r2SCAN predicts that Ti₁₀Sn₆Sb (space group P-31m, no. 162) has an average atomic basin volume of titanium from Bader analysis of 12.8 Å^3, an average atomic basin volume of tin from Bader analysis of 28.0 Å^3 and an average atomic basin volume of antimony from Bader analysis of 28.0 Å^3. r2SCAN gives Ba₂Au₄Ga₃Sb (space group P-4m2, no. 115) an average atomic basin volume of barium from Bader analysis of 25.8 Å^3, an average atomic basin volume of gold from Bader analysis of 27.1 Å^3, an average atomic basin volume of gallium from Bader analysis of 17.7 Å^3 and an average atomic basin volume of antimony from Bader analysis of 26.2 Å^3.